DFT results

Hg$_2$Cd$_3$Se$_4$Te in Imm2 / r²SCAN / cell volume (20 atoms) 606.1 Å³ / volume per atom 30.30 Å³
Sb$_3$ScSe$_2$S$_2$Te$_2$ in Cm / r²SCAN+D3(BJ) / cell volume 544.7 Å³ / number of atoms in the cell 20
NH4NO3 in Cmm2 / optB86b-vdW / unit cell volume (18 atoms) 160.6 Å³
AsSbSe$_2$Te in R3m / PBE+D3(BJ) / cell volume V (hexagonal axes, Z = 3) 385.4 Å³ / volume per atom 25.69 Å³
Ag$_2$S$_4$O$_{13}$ in P1 / r²SCAN+rVV10 / cell volume (Z = 1) 253.3 Å³ / volume per atom 13.33 Å³
orthorhombic MoB / PET-MAD-S 1.6 (machine-learned potential) / cell volume V (Z = 4) 82.51 Å³
Tl2GeS3 in P-1 / r²SCAN+rVV10 / volume of the unit cell (12 atoms) 316.7 Å³ / volume per atom 26.39 Å³
PtTi$_2$ in I4/mmm / r²SCAN+SOC / unit-cell volume 94.98 Å³ / number of atoms in the cell 6
SiO$_2$ in Pna2$_1$ / rigid-ion Morse (force field) (remark: doubtful) / volume of the conventional unit cell 181.5 Å³ / number of atoms in the cell 12 / volume per atom 15.13 Å³
Mn2CoAl in F-43m / MACE-MPA-0 (machine-learned potential) / conventional cell volume (16 atoms) 187.3 Å³
t-HfO$_2$ / GGA-PBE / unit cell volume (Z = 2) 68.01 Å³
AlGaN$_2$ in R$\bar{3}$m / PET-OMat-S (machine-learned potential) / unit cell volume (hexagonal axes) 108.9 Å³ / number of formula units Z 3 / volume per atom 9.074 Å³